Calculations on double perovskite Cl$_{6}$Cs$_{2}$CuSb with r2SCAN+rVV10 shifted to the HSE06 gap yield a direct-transition absorption coefficient α(589 nm) of 0.00 per μm and an ideal PCE at 0.5 μm absorber thickness (direct transitions only) of 3.4 %.
With r2SCAN shifted to the HSE06 gap + spin-orbit coupling, we obtain for PoO2 [Fm-3m] a direct-transition absorption coefficient α(589 nm) of 0.00 per μm and an ideal PCE at 0.5 μm absorber thickness (direct transitions only) of 0.2 %.
With r2SCAN shifted to the HSE06 gap, we obtain for BaO$_{12}$Pu$_{3}$Rb$_{4}$ [Im-3m, #229] a direct-transition absorption coefficient α(589 nm) of 0.00 per μm and an ideal PCE at 0.5 μm absorber thickness (direct transitions only) of 17.1 %.